Computed values

1. orthorhombic InGa₂AlO₆ [Pna2₁]: r2SCAN+rVV10 unit-cell volume 422.4 Å³, number of formula units Z 4
2. tetragonal Sr₂TiPtO₆ [I4/m]: WC cell volume (20 atoms) 240.4 Å³
3. monoclinic PtPdAu₂ [P2/m]: EAM (force field) unit cell volume 63.26 Å³, number of atoms in the cell 4
4. monoclinic Ca₆Si₂O [P2₁/c]: r2SCAN+rVV10 unit cell volume 441.2 Å³, number of formula units Z 2
5. tetragonal ZrAl₂Si [I4̄m2]: TPSS unit-cell volume 131.0 Å³, number of formula units Z 2, volume per atom 16.38 Å³
6. orthorhombic MnNi₅ [Cmmm]: HSE unit cell volume (12 atoms) 138.8 Å³
7. hexagonal Ta₂Cr₃Si [P6₃/mmc]: r²SCAN cell volume V 162.8 Å³, number of atoms in the cell 12
8. bixbyite-type Tm₂S₃: B3LYP unit cell volume (80 atoms) 2024 Å³
9. orthorhombic Ti₃MoCN₃ [Pmm2]: GFN1-xTB (tight binding) unit-cell volume (Z = 1) 74.87 Å³, volume per atom 9.359 Å³
10. tetragonal NbV₂Al [I4/mmm]: GGA-PBEsol volume of the unit cell (16 atoms) 236.6 Å³, volume per atom 14.79 Å³
11. AlB2-type HfB₂ [P6/mmm]: WC volume of the conventional unit cell (Z = 1) 29.42 Å³
12. B20 RuGe [P213]: MACE-MPA-0 (machine-learned potential) unit cell volume (Z = 4) 117.1 Å³
13. tetragonal Cd₂Sn₂STe₃ [P4/mmm]: SCAN cell volume V 222.5 Å³, number of formula units Z 1
14. orthorhombic K₄SnSe₄ [Pnma]: r2SCAN+rVV10 volume of the conventional unit cell (Z = 4) 1223 Å³, volume per atom 33.97 Å³
15. NiAs-type MgSe: r²SCAN unit cell volume 82.24 Å³, number of formula units Z 2
16. LiNbO3-type ZnPbO3 [R3c]: r2SCAN+rVV10 conventional cell volume (hexagonal axes) 362.4 Å³, number of formula units Z 6
17. NiIr3 [Pm-3m]: LDA cell volume (Z = 1) 52.78 Å³, volume per atom 13.20 Å³
18. tetragonal Ni₃Au₄ [I4/mmm]: GGA-PBEsol volume of the unit cell 198.2 Å³, number of atoms in the cell 14, volume per atom 14.16 Å³
19. Rb2TeI6 [Fm-3m]: HSE06+D3 unit cell volume (Z = 4) 1473 Å³
20. tetragonal Ru₃CuAl₄ [P4/mmm]: GGA-PBEsol unit cell volume 104.7 Å³, number of formula units Z 1
21. monoclinic Rb₄H₂O₂BrCl [Pm]: r2SCAN+D3(BJ)-ATM cell volume V (Z = 1) 247.7 Å³, volume per atom 24.77 Å³
22. hexagonal Ta₃Cr₂Si₃B [P6₃/mcm]: r²SCAN unit-cell volume 240.1 Å³, number of atoms in the cell 18
23. hexagonal FePd [P6₃/mmc]: MACE-MPA-0 (machine-learned potential) unit cell volume (4 atoms) 56.30 Å³
24. tetragonal CaPd₉Bi₂ [P4/mmm]: r²SCAN volume of the conventional unit cell 205.8 Å³, number of atoms in the cell 12